{"formula": "Cu2CdGeTe2Se2", "sg": "Fmm2", "case": "substitutional nitrogen impurity at the tellurium site (NTe)", "xc": "r²SCAN+rVV10 with HSE06 band edges", "trap level E_t − E_v (-1/0) [eV]": 0.03, "trap depth E_c − E_t (-1/0) [eV]": 0.58}
{"formula": "infinite-layer CaCuO2", "xc": "PBEsol+DMFT at 600 K", "magnetic-ion character at the poorer band edge in DMFT, set to 0 if gapless or if a wide band determines the gap [%]": 0.00}
{"formula": "Ba6NiPd2", "sg": "C2/m", "xc": "r²SCAN+rVV10", "C11 [GPa]": 17.4, "C12 [GPa]": 11.2, "C13 [GPa]": 10.6, "C22 [GPa]": 29.5, "C23 [GPa]": 8.1, "C33 [GPa]": 22.6}
{"formula": "LaRuH5", "sg": "P21/m", "xc": "r²SCAN", "ratio of absorption cross-section to particle volume for a small sphere suspended in water at wavelengths of 400 to 700 nm [μm²/μm³]": 10, "ratio of absorption cross-section to particle volume for a small sphere suspended in water at wavelengths of 700 to 1350 nm [μm²/μm³]": 5.7}